[AM05] AlPt2V (space group Fm-3m): lowest zone-center optical phonon frequency (negative if imaginary) = 41.45 cm^-1
[r²SCAN] AgCd2GaS4 (space group Pmn21), neutral Cd vacancy, Cd-rich: formation energy of the unrelaxed defect = 4.24 eV
[r2SCAN+rVV10] C13H21Cl2Ir (space group P-1): ΔE(VB1–VB2) = 0.00 eV
[r²SCAN] TaCrCo (space group Amm2): magnetization M = 0.6 μB/atom